DFT results

- L21 ErAu2In: DFT-r2SCAN stiffness matrix element C11 123 GPa, stiffness matrix element C12 98.9 GPa, stiffness matrix element C44 39.0 GPa
- Sr10(PO4)6S (space group P-3): DFT-r2SCAN stiffness matrix element C11 126 GPa, stiffness matrix element C12 45.6 GPa, stiffness matrix element C13 52.4 GPa, stiffness matrix element C33 152 GPa, stiffness matrix element C44 40.6 GPa, stiffness matrix element C14 -1.1 GPa
- Ba2SrCa3Te6 (space group C2/m): r²SCAN+rVV10 stiffness matrix element C11 83.2 GPa, stiffness matrix element C12 13.7 GPa, stiffness matrix element C13 15.5 GPa, stiffness matrix element C22 64.8 GPa, stiffness matrix element C23 32.7 GPa, stiffness matrix element C33 64.2 GPa
- Pd3PtAs8 (space group #148): DFT-r2SCAN stiffness matrix element C11 223 GPa, stiffness matrix element C12 74.7 GPa, stiffness matrix element C13 90.6 GPa, stiffness matrix element C33 207 GPa, stiffness matrix element C44 90.5 GPa, stiffness matrix element C14 24.2 GPa
- Ni3O2(BO3) (space group P2/m): r²SCAN+U stiffness matrix element C11 370 GPa, stiffness matrix element C12 135 GPa, stiffness matrix element C13 131 GPa, stiffness matrix element C22 275 GPa, stiffness matrix element C23 106 GPa, stiffness matrix element C33 365 GPa
- RhPt2Sn4 (space group #12): DFT-r2SCAN stiffness matrix element C44 36.9 GPa, stiffness matrix element C55 47.8 GPa, stiffness matrix element C66 57.8 GPa, stiffness matrix element C15 -18.0 GPa, stiffness matrix element C25 15.1 GPa, stiffness matrix element C35 11.8 GPa
- FeAsO4 (space group P3121): r²SCAN+U stiffness matrix element C11 36.6 GPa, stiffness matrix element C12 15.6 GPa, stiffness matrix element C13 15.3 GPa, stiffness matrix element C33 68.5 GPa, stiffness matrix element C44 18.3 GPa, stiffness matrix element C14 1.8 GPa
- Bi2FePd3O8 (space group #2): r²SCAN+U stiffness matrix element C24 6.0 GPa, stiffness matrix element C25 0.6 GPa, stiffness matrix element C26 0.9 GPa, stiffness matrix element C34 36.6 GPa, stiffness matrix element C35 -8.7 GPa, stiffness matrix element C36 -4.4 GPa
- AgZn2InS4 (space group #121): DFT-r2SCAN stiffness matrix element C11 86.4 GPa, stiffness matrix element C12 58.4 GPa, stiffness matrix element C13 60.3 GPa, stiffness matrix element C33 91.9 GPa, stiffness matrix element C44 32.3 GPa, stiffness matrix element C66 33.9 GPa
- Sr9Co2Mn5O21 (space group #15): r²SCAN+U stiffness matrix element C44 50.3 GPa, stiffness matrix element C55 47.9 GPa, stiffness matrix element C66 61.3 GPa, stiffness matrix element C15 1.4 GPa, stiffness matrix element C25 -1.9 GPa, stiffness matrix element C35 -0.1 GPa
- Ta5Mo4 (space group #139): DFT-r2SCAN stiffness matrix element C11 371 GPa, stiffness matrix element C12 176 GPa, stiffness matrix element C13 149 GPa, stiffness matrix element C33 404 GPa, stiffness matrix element C44 68.5 GPa, stiffness matrix element C66 67.3 GPa
- VAlB4 (space group #71): DFT-r2SCAN stiffness matrix element C11 612 GPa, stiffness matrix element C12 99.5 GPa, stiffness matrix element C13 48.2 GPa, stiffness matrix element C22 629 GPa, stiffness matrix element C23 70.0 GPa, stiffness matrix element C33 371 GPa
- Sc2Pd3In (space group P-3m1): DFT-r2SCAN stiffness matrix element C11 193 GPa, stiffness matrix element C12 95.9 GPa, stiffness matrix element C13 91.7 GPa, stiffness matrix element C33 201 GPa, stiffness matrix element C44 31.9 GPa, stiffness matrix element C14 13.8 GPa
- NaTbGeO4 (space group Pnma): DFT-r2SCAN stiffness matrix element C44 43.0 GPa, stiffness matrix element C55 50.4 GPa, stiffness matrix element C66 48.3 GPa
- GdBi2O4Br (space group #123): DFT-r2SCAN stiffness matrix element C11 169 GPa, stiffness matrix element C12 88.3 GPa, stiffness matrix element C13 32.1 GPa, stiffness matrix element C33 82.2 GPa, stiffness matrix element C44 25.0 GPa, stiffness matrix element C66 83.1 GPa
- Pr2ZrS5 (space group Pnma): DFT-r2SCAN stiffness matrix element C11 108 GPa, stiffness matrix element C12 72.5 GPa, stiffness matrix element C13 40.4 GPa, stiffness matrix element C22 165 GPa, stiffness matrix element C23 67.4 GPa, stiffness matrix element C33 137 GPa
- MgAg4Sn (space group #12): DFT-r2SCAN stiffness matrix element C46 -5.7 GPa
- ScV2O6 (space group #8): r²SCAN+U stiffness matrix element C46 -24.2 GPa
- AgInGa4Te8 (space group C2): r²SCAN+rVV10 stiffness matrix element C46 0.2 GPa
- C9H9NO2 (space group #2): r²SCAN+rVV10 stiffness matrix element C44 10.7 GPa, stiffness matrix element C55 6.1 GPa, stiffness matrix element C66 9.5 GPa, stiffness matrix element C14 -0.3 GPa, stiffness matrix element C15 -0.8 GPa, stiffness matrix element C16 -1.1 GPa
- Ti5VIr6 (space group Immm): DFT-r2SCAN stiffness matrix element C44 117 GPa, stiffness matrix element C55 167 GPa, stiffness matrix element C66 90.8 GPa
- Ho3Pt2Ga9 (space group #71): DFT-r2SCAN stiffness matrix element C44 74.7 GPa, stiffness matrix element C55 83.8 GPa, stiffness matrix element C66 38.9 GPa
- MnZn6Ga2 (space group #12): DFT-r2SCAN stiffness matrix element C44 18.0 GPa, stiffness matrix element C55 19.0 GPa, stiffness matrix element C66 19.4 GPa, stiffness matrix element C15 -2.0 GPa, stiffness matrix element C25 -0.8 GPa, stiffness matrix element C35 -2.2 GPa
- Pt2B (space group #14): DFT-r2SCAN stiffness matrix element C44 12.6 GPa, stiffness matrix element C55 44.9 GPa, stiffness matrix element C66 20.2 GPa, stiffness matrix element C15 30.6 GPa, stiffness matrix element C25 -7.8 GPa, stiffness matrix element C35 -44.7 GPa